First-principles data

| formula | space group | case | method | result |
|---|---|---|---|---|
| Hg₂PoTe | P4/mmm | +1% uniaxial strain along [110] | HSE06 | DOS within ~0.2 eV of EF 0.467 states/eV per atom; mean magnitude of the group velocity on the Fermi surface 7.953 10⁵ m/s; total energy per atom referenced to zero strain 0.640 meV per atom; uniaxial stress σ (positive in tension) 0.798 GPa |
| Ti4AgAl5 | P4/mmm | +2.4% uniaxial strain along [001] | PBEsol | DOS within ~0.2 eV of EF 0.742 states/eV per atom; total energy per atom referenced to zero strain 2.302 meV per atom; uniaxial stress σ (positive in tension) 2.043 GPa |
| VIr₃ | I4/mmm | - | r2SCAN | DOS within ~0.2 eV of EF 0.684 states/eV per atom; mean magnitude of the group velocity on the Fermi surface 4.297 10⁵ m/s; polycrystalline shear modulus in the Voigt-Reuss-Hill approximation 207.6 GPa; E_Hill 518.4 GPa; C11 531.3 GPa; C12 271.1 GPa |
| Pb3SeTe2 | Cmmm | at 8 GPa | HSE06 | DOS within ~0.2 eV of EF 0.332 states/eV per atom |